First-principles data

Ba3O (Cmme); r²SCAN (remark: the magnetic order is undecided); largest atomic moment: 0.13 μB; magnetisation: 0.02 T; size of the spin polarisation at Fermi level: 41 %
Hf2PdPt (Amm2); r²SCAN; shear modulus: 50.3 GPa; Young's modulus: 138 GPa; Poisson ratio: 0.37; density: 14.7 g/cm³; hydrostatic bulk modulus: 173 GPa; universal anisotropy index: 3.1
ZrFe3Ge2 (Pmmn), wavelength: 633, thickness: 10; r²SCAN; least plasma energy over polarisations: 1.68 eV; ratio of the second-greatest to the greatest of the three principal plasma energies: 0.61; reflectance at 633 nm: 53 %; plasmonic quality −ε1/ε2 at 633 nm: 0.00; lightness L*: 77; redness a*: 1
MnNi8 (I4/mmm); r²SCAN; mean Bader basin volume (Mn): 9.8 Å³; mean Bader basin volume (Ni): 10.9 Å³
Ag3Mn2Br8 (C2/m); r²SCAN+U+rVV10; resistivity times mean free path along worst axis: 826 ×10⁻¹⁶ Ω m²; spin polarisation of current: 100 %
Sc3Mg2Cu2 (Cmmm); r²SCAN; net moment: 0.1 μB per atom
Sr6GaRu2O12 (C2/m), temperature: 300 K; r²SCAN (remark: metallic, and in good metals electrons carry most of the heat; the lattice part leaves out scattering by electrons, so may be too high); lattice thermal conductivity within one 100 nm grain (a): 2.7 W/(m K); lattice thermal conductivity within one 100 nm grain (b): 2.9 W/(m K); lattice thermal conductivity within one 100 nm grain (c): 2.6 W/(m K)
monoclinic double perovskite Sr2HoSbO6; r²SCAN (remark: 4f levels left out); energy above hull: 0.0 meV/atom; density: 6.64 g/cm³; formation energy with spin-orbit coupling: -2.959 eV/atom [measured: Sr2HoSbO6 (tetragonal): density 6.69 g/cm³]